LDA gives TaAlC₂ in P4/mmm a unit cell volume (4 atoms) of 40.67 Å³ and a volume per atom of 10.17 Å³.